Computed values

At the PET-OMat-S (machine-learned potential) level, BaS₃ (barium trisulfide) (P4̄2₁m) shows a volume of the unit cell (8 atoms) of 206.6 Å³.
At the r2SCAN level, the Y-Ti-Au compound YTiAu₄ (P4/mmm) shows a volume of the unit cell of 112.9 Å³, a number of formula units Z of 1 and a volume per atom of 18.82 Å³.
According to mBEEF, CaSbO₃ (R3̄) has a volume of the unit cell (hexagonal axes) of 414.4 Å³, a number of atoms in the cell of 30 and a volume per atom of 13.81 Å³.
At the PBEsol level, the Zr-Pd-Ga compound ZrPd₆Ga (Amm2) (remark: doubtful: it relaxed to a cell whose proportions differ from the given one's by over 8%) shows a volume of the unit cell of 721.9 Å³ and a number of formula units Z of 6.
At the r2SCAN+rVV10 level, the gadolinium palladium gold selenide Gd₂PdAuSe₅ (P2₁/m) shows a volume of the unit cell (72 atoms) of 1618 Å³.
According to r2SCAN, the tungsten molybdenum antimonide W₁₆Mo₁₅Sb (Immm) has a volume of the unit cell of 1017 Å³ and a number of formula units Z of 2.
According to SevenNet-0 (machine-learned potential), Cd₈SSe₇ (P3m1) has a volume of the unit cell of 472.0 Å³, a number of formula units Z of 1 and a volume per atom of 29.50 Å³.
At the r2SCAN level, the yttrium tantalum niobium oxide Y₂TaNbO₈ (P2) shows a volume of the unit cell of 147.1 Å³ and a number of formula units Z of 1.
At the PET-MAD-S 1.6 (machine-learned potential) level, rock-salt PbSe (Fm-3m) shows a volume of the unit cell of 236.7 Å³, a number of formula units Z of 4 and a volume per atom of 29.59 Å³.
According to SCAN, the tantalum niobium boride Ta₂NbB₆ (P6/mmm) has a volume of the unit cell (9 atoms) of 81.58 Å³ and a volume per atom of 9.065 Å³.
At the PBEsol level, Sn₃Hg₃Se₅Te (P4mm) shows a volume of the unit cell (12 atoms) of 304.9 Å³.
At the HSE06+D3 level, C11H12FAtN4O3 (P1) shows a volume of the unit cell (Z = 1) of 327.2 Å³.
At the r2SCAN level, the rubidium indium chromium oxide Rb₃In₂CrO₆ (R3̄m) shows a volume of the unit cell (hexagonal axes, Z = 3) of 526.7 Å³ and a volume per atom of 14.63 Å³.
At the PET-OMAD-S+D3(BJ) (machine-learned potential) level, Al₄PAsSb₂ (P3m1) shows a volume of the unit cell (8 atoms) of 195.3 Å³ and a volume per atom of 24.42 Å³.
At the rVV10 level, W4SSe7 (P3m1) shows a volume of the unit cell of 252.8 Å³ and a number of formula units Z of 1.
According to r2SCAN+rVV10, the Mg-In-Bi compound Mg₃In₄Bi₅ (C2/m) has a volume of the unit cell (24 atoms) of 686.2 Å³ and a volume per atom of 28.59 Å³.
According to r2SCAN, the Sm-Ni-Sn compound SmNi₄Sn₂ (I4/mcm) has a volume of the unit cell (Z = 4) of 454.4 Å³.
According to r2SCAN, the strontium zinc oxide Sr₄ZnO₅ (I4) has a volume of the unit cell (20 atoms) of 319.0 Å³.
According to MACE-MPA-0 (machine-learned potential), Ga3InN4 (I4/mmm) has a volume of the unit cell (16 atoms) of 169.9 Å³.
At the r2SCAN level, the Ta-Ti compound Ta₃Ti₂ (I4/mmm) shows a volume of the unit cell (Z = 2) of 176.0 Å³.
At the r2SCAN+rVV10 level, Zr2PtS2Se4 (P3m1) shows a volume of the unit cell of 208.4 Å³ and a number of formula units Z of 1.
According to PET-OMAD-S (machine-learned potential), Os (osmium) (P6₃/mmc) has a volume of the unit cell (2 atoms) of 27.75 Å³.
According to r2SCAN, the Zr-V-Al compound Zr₂V₃Al (R3̄m) has a volume of the unit cell (hexagonal axes, Z = 3) of 314.6 Å³.
At the SevenNet-0 (machine-learned potential) level, Mg₂ZnBN₃ (P6₃/mmc) shows a volume of the unit cell (14 atoms) of 174.0 Å³ and a volume per atom of 12.43 Å³.